crystal & space group & theory & result \\
\hline
BaAs2Se4 & Cc & r²SCAN+rVV10 & electrons per atom (filled shells, Ba 5p) 6.0; band centre from the valence band top (filled shells, Ba 5p) -13.03 eV; electrons per atom (filled shells, As 4s) 1.8; band centre from the valence band top (filled shells, As 4s) -10.62 eV; electrons per atom (filled shells, As 4p) 2.9; electrons per atom (filled shells, Se 4p) 4.5 \\
RhAuSb₄ & P2₁/c & r2SCAN & electrons per atom (filled shells, Sb 5p) 3.3; band centre from the Fermi level (filled shells, Sb 5p) -3.13 eV \\
quadruple perovskite GdCu₃Fe₄O₁₂ & - & r²SCAN+U & electrons per atom (filled shells, Gd 5d) 1.1; band centre from the valence band top (filled shells, Gd 5d) -3.19 eV; electrons per atom (filled shells, Gd 4f) 7.1; band centre from the valence band top (filled shells, Gd 4f) -3.26 eV; electrons per atom (filled shells, Cu 3d) 9.1; band centre from the valence band top (filled shells, Cu 3d) -3.93 eV \\
MnGa4O8 & C2/m & r²SCAN+U & electrons per atom (filled shells, O 2p) 4.9; band centre from the valence band top (filled shells, O 2p) -2.62 eV \\
CaNi₂CuGa₄ & R3̄m & r2SCAN & electrons per atom (filled shells, Ga 4p) 2.5; band centre from the Fermi level (filled shells, Ga 4p) -3.60 eV \\
Mn3IBr7 & Cm & r²SCAN+U+rVV10 & electrons per atom (filled shells, Mn 3d) 5.2; band centre from the Fermi level (filled shells, Mn 3d) -3.86 eV; electrons per atom (filled shells, I 5p) 5.3; band centre from the Fermi level (filled shells, I 5p) -1.97 eV; electrons per atom (filled shells, Br 4p) 5.4; band centre from the Fermi level (filled shells, Br 4p) -2.21 eV \\
Sm₅Ir₂ & C2/c & r2SCAN & electrons per atom (filled shells, Sm 5d) 2.1; band centre from the Fermi level (filled shells, Sm 5d) -1.90 eV; electrons per atom (filled shells, Ir 5d) 8.1; band centre from the Fermi level (filled shells, Ir 5d) -2.76 eV \\
CsKUS₃ & C2/c & r²SCAN+rVV10 & electrons per atom (filled shells, Cs 5p) 6.0; band centre from the valence band top (filled shells, Cs 5p) -8.56 eV; electrons per atom (filled shells, K 3p) 6.0; band centre from the valence band top (filled shells, K 3p) -13.90 eV; electrons per atom (filled shells, U 6d) 2.4; electrons per atom (filled shells, U 5f) 2.8 \\
Fe2CrBr8 & Cm & r²SCAN+U+rVV10 & electrons per atom (filled shells, Fe 3d) 6.1; band centre from the valence band top (filled shells, Fe 3d) -4.88 eV; electrons per atom (filled shells, Cr 3d) 4.6; band centre from the valence band top (filled shells, Cr 3d) -2.82 eV; electrons per atom (filled shells, Br 4p) 5.4; band centre from the valence band top (filled shells, Br 4p) -2.36 eV \\
InSn & P2₁/m & r2SCAN & electrons per atom (filled shells, Sn 5p) 2.4; band centre from the Fermi level (filled shells, Sn 5p) -3.00 eV \\
C₂₆H₃₀N₁₂O₈ & P1̄ & r²SCAN+rVV10 & electrons per atom (filled shells, N 2p) 3.7; band centre from the valence band top (filled shells, N 2p) -4.41 eV \\
Hf₃Pd & P4/mmm & r2SCAN & electrons per atom (filled shells, Hf 5d) 3.0; band centre from the Fermi level (filled shells, Hf 5d) -1.69 eV; electrons per atom (filled shells, Pd 4d) 9.2; band centre from the Fermi level (filled shells, Pd 4d) -3.89 eV \\